Calculated properties

crystal, space group, method, remark, net magnetic moment [μB per formula unit]
MoIn2O6, P41, r²SCAN, -, 0.00
MnNiP, P-62m, PBE, other calculations of this phase find no net moment, 2.23
Mn4GaAlB4, C2/m, PBEsol, another spin order may be lower, 1.76
Er2PCl2, P-3m1, r2SCAN+D4, 4f moments left out, 0.00
ZrDySb, I4/mmm, r2SCAN+rVV10, 4f moments left out; the magnetic order is undecided, 0.16
Cs2RbAs2, C2/c, r2SCAN+rVV10, -, 1.0
InPt, P213, r²SCAN, -, 0.00
Ba2MnSbO6, I4/mmm, r2SCAN+U, -, 4.0
Cu5CoRu2, P3m1, r2SCAN+rVV10, another spin order may be lower, 3.03
ScGeSe, P4/nmm, r²SCAN, -, 0.00
Bi4RuMn, P2/m, r²SCAN, another spin order may be lower, 4.14
Ho8Cr7O32N, I222, r2SCAN+U, 4f moments left out, 7.00